First-principles data

formula & space group & functional & spin-spiral stabilization energy relative to the most stable collinear configuration [meV per magnetic atom] \\
\hline
TcPt2O6 & P-31m, trigonal & DFT (r2SCAN) & 0.2 \\